{"compound": "trigonal BaVBiO₆", "space_group": "P312", "method": "r2SCAN", "lowest ω_opt(Γ) (< 0 if imaginary) [cm⁻¹]": -69.07, "mean electronic dielectric constant ε∞": 5.223, "long-wavelength index of refraction (isotropic average)": 2.285}
{"compound": "hexagonal TiCoGe", "space_group": "P6₃/mmc", "system": "at the lattice parameters of MnCoGe", "method": "PBEsol", "lowest ω_opt(Γ) (< 0 if imaginary) [cm⁻¹]": 126.7}
{"compound": "KHSe", "space_group": "R3m", "method": "PBEsol", "lowest ω_opt(Γ) (< 0 if imaginary) [cm⁻¹]": 89.54, "mean electronic dielectric constant ε∞": 3.353, "long-wavelength index of refraction (isotropic average)": 1.831, "Δn (ne − no)": -0.063}
{"compound": "orthorhombic Ta₂MnVPt₄", "space_group": "Cmmm", "method": "SevenNet-l3i5 (machine-learned potential)", "lowest ω_opt(Γ) (< 0 if imaginary) [cm⁻¹]": 37.99}
{"compound": "C49 TiSi2", "space_group": "Cmcm", "system": "+3% uniaxial strain along [001]", "method": "PET-OMat-S (machine-learned potential)", "lowest ω_opt(Γ) (< 0 if imaginary) [cm⁻¹]": 177.0}
{"compound": "hexagonal RbLuO₂", "space_group": "P6₃/mmc", "method": "PET-OMAD-S (machine-learned potential)", "lowest ω_opt(Γ) (< 0 if imaginary) [cm⁻¹]": 51.27}
{"compound": "tetragonal AlLa₂Y", "space_group": "P4/mmm", "system": "at the lattice parameters of MgLa₂Y", "method": "r2SCAN", "lowest ω_opt(Γ) (< 0 if imaginary) [cm⁻¹]": -39.27}
{"compound": "Pb2SSe", "space_group": "I-42d", "method": "LDA", "lowest ω_opt(Γ) (< 0 if imaginary) [cm⁻¹]": -42.06}
{"compound": "W8Hg", "space_group": "I4/mmm", "method": "PBEsol", "lowest ω_opt(Γ) (< 0 if imaginary) [cm⁻¹]": 63.14}
{"compound": "tetragonal TaTiGe", "space_group": "I4/mmm", "method": "PBEsol", "lowest ω_opt(Γ) (< 0 if imaginary) [cm⁻¹]": 83.84}
{"compound": "tetragonal CS₂", "space_group": "P4₂/mnm", "system": "(001) plane strained biaxially by +2.25%", "method": "r2SCAN+D3(BJ)", "lowest ω_opt(Γ) (< 0 if imaginary) [cm⁻¹]": 50.80}
{"compound": "rhombohedral ordered Mg₀.₆Cd₀.₄O", "space_group": "R3̄m", "method": "PBEsol", "lowest ω_opt(Γ) (< 0 if imaginary) [cm⁻¹]": 72.13, "average lattice thermal conductivity at 300 K [W m⁻¹ K⁻¹]": 7.445, "phonon thermal conductivity perpendicular to the c-axis at 300 K [W m⁻¹ K⁻¹]": 8.693, "c-axis lattice thermal conductivity at 300 K [W m⁻¹ K⁻¹]": 4.950, "average κL at 300 K (isotopically pure) [W m⁻¹ K⁻¹]": 7.636}
{"compound": "C26H10F4S4", "space_group": "P21/c", "method": "PET-MAD-S 1.6+D3(BJ) (machine-learned potential)", "lowest ω_opt(Γ) (< 0 if imaginary) [cm⁻¹]": 18.95}
{"compound": "SrTiF6", "space_group": "R-3m", "method": "LDA+U", "lowest ω_opt(Γ) (< 0 if imaginary) [cm⁻¹]": -75.80}
{"compound": "triclinic NiO₂F₂", "space_group": "P1̄", "system": "+2.4% axial strain along [010] at fixed cross-section", "method": "rVV10", "lowest ω_opt(Γ) (< 0 if imaginary) [cm⁻¹]": 143.7}
{"compound": "Ag2PbBr4", "space_group": "C2/m", "method": "MACE-MPA-0 (machine-learned potential)", "lowest ω_opt(Γ) (< 0 if imaginary) [cm⁻¹]": 17.89}